r²SCAN+rVV10 gives Cs2Y2PuS6 in C2/m a Cs 5p orbital occupancy per atom of 6.0, a centre of gravity of the occupied Cs 5p states with respect to the top of the valence band of -8.00 eV, an Y 4d orbital occupancy per atom of 1.7, a Pu 6d orbital occupancy per atom of 2.4, a Pu 5f orbital occupancy per atom of 5.0 and a centre of gravity of the occupied Pu 5f states with respect to the top of the valence band of -1.17 eV.

DFT-HSE06 predicts that Si on S's site in Ag2BeSiS4 in I-4 has a (2-/1-) level relative to the valence band maximum of 2.97 eV and a (2-/1-) level's depth below the conduction band minimum of 0.41 eV.

DFT-HSE06 predicts that YTiAl4 in F-43m has a minimum optical phonon frequency ω_min at the Γ point (imaginary modes negative) of 156.1 cm^-1.

DFT-r2SCAN predicts that NbFe4Al3 in P4/mmm has a relative change in magnetic moment per unit volumetric strain, (dM/M)/(dV/V) of 1.80 and a hydrostatic bulk modulus of 135 GPa.

an optimally tuned hybrid (PBE-based, with a spin-orbit correction) predicts that rhombohedral K2Sn2O3 in R-3m has a computed difference between the minimum direct gap and the fundamental gap with the optimally tuned hybrid functional of 0.00 eV.

r²SCAN+rVV10 predicts that Nb(111) (Im-3m)/Fe3Al2Si3(001) (P-1) (remark: this method failed a lab check: work of separation) has a work of separation per unit area of 4.71 J/m2.

DFT-r2SCAN gives AcCu2Al in R-3m a CIELAB lightness L* of 83, a redness (a*) of 2, a b* of 20 and a CIELAB chroma C* of 20.

r²SCAN+U gives Ca7CuNi12O32 in Cm a shear modulus μ of 60 GPa and a tensile modulus of 157 GPa.

r²SCAN+rVV10 with HSE06 band edges predicts that the BaZnO2(10-10) (P3121)/NaI(110) (Fm-3m) interface has a hole barrier from BaZnO2 into NaI of -0.01 eV and an electron barrier from NaI into BaZnO2 of -0.49 eV.

DFT-HSE06 predicts that a Si-on-Ge substitution (Si_Ge) (site 1 of 2) in Hf3Ge3N8 in C2 (substituted fraction x = 1/6) has a computed maximum gap around the Fermi energy of 2.971 eV and a computed gap between the highest occupied and lowest unoccupied levels of 2.971 eV.

DFT-r2SCAN predicts that Mg14CuAl in P-6m2 has a shear modulus μ of 25.3 GPa, a tensile modulus of 63.7 GPa, a Poisson's ratio of 0.26, a ρ of 2.13 g/cc, a hydrostatic bulk modulus of 44.3 GPa and a Ranganathan–Ostoja-Starzewski anisotropy index of 0.08.

r²SCAN+rVV10 gives melt-quenched amorphous SbTe (atomic ratio Sb:Te = 28:72) (remark: a learned potential made the glass; this method failed its lab check; its conductivities tend to be low) a harmonic (Allen-Feldman) thermal conductivity at 600 K of 0.159 W/m-K.